Calculated properties

At the DFT (r2SCAN) level, the (112) surface of La2Ni4GeSb3 (P-4m2, #115) shows a r2SCAN E_ads(H2O, molecular) of -0.94 eV.